ThOS (thorium oxide sulfide) (P4/nmm)
functional: r2SCAN
mass per unit volume: 8.67 g/cm^3
E_compound − E_competing phases: -109 meV per atom
measured: density = 8.78 g/cm³ (tetragonal)

orthorhombic Ca₃AsN
functional: r2SCAN
mass per unit volume: 3.26 g/cm^3
E_compound − E_competing phases: -132 meV per atom
cohesive energy: 4.08 eV atom⁻¹

mercury nickel bromide (HgNiBr₄) (R3̄m)
functional: r²SCAN+rVV10
mass per unit volume: 6.14 g/cm^3
E_compound − E_competing phases: 43 meV per atom
cohesive energy: 2.51 eV atom⁻¹

chromium gallium carbide (Cr₃GaC) (Pm3̄m)
functional: r2SCAN
mass per unit volume: 6.40 g/cm^3
E_compound − E_competing phases: 81 meV per atom
cohesive energy: 4.19 eV atom⁻¹
electronic DOS g(E_F): 0.41 per eV per atom

PtGeTe (Pca2₁)
functional: r²SCAN+rVV10
mass per unit volume: 10.61 g/cm^3
E_compound − E_competing phases: 9 meV per atom
cohesive energy: 4.73 eV atom⁻¹

LiLaSiO₄ (lithium lanthanum orthosilicate) (I4̄)
functional: r2SCAN
mass per unit volume: 4.56 g/cm^3
E_compound − E_competing phases: 40 meV per atom
cohesive energy: 6.27 eV atom⁻¹

manganese iron chloride (Mn₂FeCl₆) (P3̄1m)
functional: r²SCAN+U
mass per unit volume: 2.93 g/cm^3
E_compound − E_competing phases: 2 meV per atom

NiIrGe (Pnma), no spin
functional: r2SCAN
mass per unit volume: 13.87 g/cm^3
cohesive energy: 5.42 eV atom⁻¹
electronic DOS g(E_F): 0.60 per eV per atom

PtBe₂ intermetallic (P4/nmm)
functional: r2SCAN
mass per unit volume: 11.30 g/cm^3
cohesive energy: 4.95 eV atom⁻¹
electronic DOS g(E_F): 0.195 per eV per atom

cesium tin lead iodide (Cs₄Sn₃PbI₁₂) (I4/m)
functional: PBE
mass per unit volume: 4.400 g/cm^3
mean NN distance: 3.340 Å
lattice parameter a: 12.40 Å
c-axis length: 12.85 Å
average distance from Sn to its 6 nearest neighbors: 3.186 Å
average distance from Pb to its 6 nearest neighbors: 3.229 Å

Cs2Tl5SbF10 (Cm)
functional: r²SCAN+rVV10
mass per unit volume: 6.70 g/cm^3
cohesive energy: 3.65 eV atom⁻¹

HfBe intermetallic (Pm3̄m)
functional: PBE
mass per unit volume: 10.23 g/cm^3
cohesive energy: 5.15 eV atom⁻¹
electronic DOS g(E_F): 0.25 per eV per atom